First-principles data

V5CrMn6 (space group Immm) | MACE-MPA-0 (machine-learned potential) | formation enthalpy -0.26 eV per atom
LuNbO6Sr2 (space group P21/c), calculated at 300 K | r²SCAN | lattice thermal conductivity κL 3.0 W m-1 K-1 | kL (no isotope scattering) 3.0 W m-1 K-1 | κph with boundary scattering for 100 nm grains 2.3 W m-1 K-1 | lattice component of thermal diffusivity 1.2 mm²/s | volumetric specific heat at constant volume 2.47 MJ/(m³ K) | heat-capacity-weighted anharmonic linewidth (% of frequency) 3.2
La2O6RhSc (space group P21/c), calculated at 600 K | r²SCAN | frequency below which phonons contribute 50% of κL in 100 nm grains 60 1/cm | frequency below which phonons contribute 90% of κL in 100 nm grains 201 1/cm
In2S3 (space group P61) | HSE06 | calculated VBM–CBM gap 2.71 eV; vs experiment: In2S3 (I41/amd): band gap 2.1 eV
wurtz-stannite AgCd2GaS4, Cd vacancy (VCd) | r2SCAN with HSE06 band edges (remark: further charges may be stable) | no. of unpaired electrons for defect charge +2 0.00 | no. of unpaired electrons for defect charge -1 1 | no. of unpaired electrons for defect charge -2 0.00
SrVSbO6 (space group P1) | PBEsol | median ħω of optical transitions 5.836 eV
C10H11NO2 (space group P-1) | r2SCAN+rVV10 | shortest H–N distance 1.02 Å | shortest C–H distance 1.08 Å | shortest C–O distance 1.23 Å | shortest C–N distance 1.37 Å | smallest carbon–carbon separation d_min 1.39 Å
Cd3HgZn2Te6 (space group Cm), +1% biaxial strain in the (100) plane | PET-MAD-S 1.6 (machine-learned potential) | minimum optical phonon frequency ω_min at the Γ point (imaginary modes negative) 25.25 1/cm
BiCd2Na3O6 (space group C2/m) | r²SCAN | O 2p electron count per atom (filled states) 5.2 | band center ε_2p − E_VBM of occupied O states -1.74 eV
IrMg6Pd2 (space group P-3m1) | r²SCAN | Pd-site Vzz -1.78 ×10²¹ V/m² | EFG asymmetry parameter η at the Pd site 0.00 | Pd quadrupolar coupling constant CQ (absolute value) 28.4 MHz | highest ν_NQR(Pd) 8.52 MHz
Rb3Sc2Te6U (space group C2/m) | r2SCAN+rVV10 | magnitude of the U spin magnetic moment with spin-orbit coupling 2.62 Bohr magnetons | net spin moment μS from a spin-orbit calculation 2.88 μB per formula unit
Co5Ir3 (space group I4/mmm) | LDA | near-Fermi-level density of states (DOS, window half-width ≈ 0.4 eV) 1.551 states/eV per atom | spin polarisation near the Fermi level -11.74 % | largest on-site spin moment 1.615 Bohr magnetons
Au(111)/B6As(0001) interface | r2SCAN+rVV10 (remark: this method failed a lab check: work of separation) | work of separation (WoS) 2.78 J m-2
NaAg2SeCl8 (space group P2/m) | HSE06 | max abs(m) in Ag atomic spheres 0.21 Bohr magnetons | max abs(m) in Cl atomic spheres 0.11 Bohr magnetons
PuZn2 (space group Fd-3m) | r²SCAN | net magnetic moment μ 0.00 μB/atom
AlGaNa2S4 (space group I-4) | r²SCAN | shortest Al–S distance 2.26 Å | shortest Ga–S distance 2.28 Å | shortest Na–S distance 2.77 Å
As2GeSc4Se (space group P2/m) | r²SCAN (remark: metallic, and in good metals electrons carry most of the heat) | Pugh's ductility index (B/G) 1.58 | compressional wave velocity 5.76 km/s | S-wave velocity VS 3.38 km/s | Debye-averaged speed of sound 3.74 km/s | Debye temperature 406 K | minimum lattice thermal conductivity 0.93 W m-1 K-1
P63/mmc Mg(0001) on P63/mmc CrSb(10-10) | r2SCAN+rVV10 | work of separation (WoS) 1.49 J m-2 | closest atomic contact across the interface 2.74 Å | work function difference (film minus the substrate) -1.12 eV
Hf2PtSSe3Te2 (space group Cm), biaxial ε∥ = +1%, (001) plane | rVV10 | strain energy 1.729 meV atom⁻¹ | ⟨σ∥⟩ (tension positive) 1.051 GPa
Br2Cl2CuK2 (space group Cmmm) | r2SCAN+rVV10 | ΔE to next VB (same spin) 0.48 eV
NbO4Pd (space group P21/c) | r²SCAN (remark: the magnetic order is undecided) | max. atomic moment 0.07 Bohr magnetons | saturation magnetisation μ_0M_s 0.00 T | abs((N_↑ − N_↓)/(N_↑ + N_↓)) at EF 16 % | energy change from FM to the most stable non-FM ordering 2 meV per magnetic atom
BaW2O6(TeO3) (space group Pnma) | r²SCAN | VB1–VB2 splitting 0.00 eV
BaPt2InSn (space group P21/m) | r²SCAN | ε2 at 3 eV excluding the intraband (Drude) term 7.9 | ε2 at 5 eV excluding the intraband (Drude) term 6.0
Ge4La3Li4 (space group Immm) | r²SCAN | incompressibility 57 GPa
Al2NiTi (space group Cmcm), at the lattice parameters of ScNiAl2 | r²SCAN | near-Fermi-level density of states (DOS, window half-width ≈ 0.2 eV) 0.648 states/eV per atom
IrKS2 (space group P-3m1) | PBEsol | C13 39.67 GPa | C33 112.4 GPa | C44 31.50 GPa | Poisson's ratio (Hill) 0.273 | speed of sound (longitudinal, polycrystalline) 4.654 km/s | speed of sound (shear waves, polycrystal) 2.599 km/s
Np3P4Zr (space group Cmmm) | r²SCAN | saturation magnetisation μ_0M_s 0.75 T | P(EF) 29 %
BaBi2B4O10 (space group P21/c), B vacancy, site 4e at 0.2 0.13 0.66 | r2SCAN with HSE06 band edges (remark: further charges may be stable) | (3+/2+) CTL above the VBM 0.23 eV | (3+/2+) CTL below the CBM 4.47 eV | (2+/1+) CTL above the VBM 0.61 eV | (2+/1+) CTL below the CBM 4.09 eV | (1+/1-) CTL above the VBM 1.13 eV | (1+/1-) CTL below the CBM 3.57 eV
ScFeP (space group Pnma) | r²SCAN | mean atomic spin moment of iron including its induced spin density 2.01 Bohr magnetons
FeIrMnV (space group F-43m) | r²SCAN | magnitude of the V spin magnetic moment with spin-orbit coupling 0.80 Bohr magnetons | magnitude of the Mn spin magnetic moment with spin-orbit coupling 3.46 Bohr magnetons | magnitude of the Fe spin magnetic moment with spin-orbit coupling 2.27 Bohr magnetons | magnitude of the Ir spin magnetic moment with spin-orbit coupling 0.33 Bohr magnetons | net spin moment μS from a spin-orbit calculation 5.01 μB per formula unit
Na2LiNpCl8 (space group P2/m) | r2SCAN+rVV10 | ΔE_hull 86 meV atom⁻¹ | cohesive energy per atom 3.54 eV per atom | D_calc 3.06 g/cm³ | formation energy with SOC -1.941 eV per atom
Al3Si4Y2(011) slab (space group Cmce) | r²SCAN | workfunction 4.23 eV